Calculated properties

When amorphous Si0.61Y0.39OxNy (N/(N+O) = 0.29) is calculated with r²SCAN+rVV10 (remark: a learned potential made the glass), the high-frequency dielectric constant is 3.51 and the ε_static is 11.7.

We ran r²SCAN+rVV10 on amorphous Al0.89Si0.11OxNy (N/(N+O) = 0.42) (remark: a learned potential made the glass) and found that its high-frequency dielectric constant is 3.39 and its ε_static is 9.43.